Calculated properties

crystal  symmetry  theory  result
Ti2CuAl5  P4/mmm  DFT-PBEsol  cell volume (8 atoms) 122.2 Å³
Ti2W2C3  C2/m  DFT (r2SCAN)  cell volume V 157.4 Å³; number of formula units Z 2
La3Zn8  Immm  DFT-PBE  cell volume 486.0 Å³; number of atoms in the cell 22
LiZrPdIn  F-43m  DFT (r2SCAN)  cell volume (Z = 4) 276.0 Å³